We ran r²SCAN on Sc₂Rh in I4/mcm and found that its energy above the convex hull is 29 meV/atom, its crystal binding energy relative to isolated atoms is 5.21 eV/atom, its total density of states (TDOS) at EF is 1.01 per eV per atom, its band value of the electronic specific heat coefficient is 7.11 mJ/(mol K²) and its mass per unit volume is 5.34 g/cm³.
When the (001) surface of Ti2Co7 in Fmmm (11.6 Å film) is calculated with PBEsol+DMFT, the Sommerfeld coefficient γ is 88.515 mJ/(mol K²).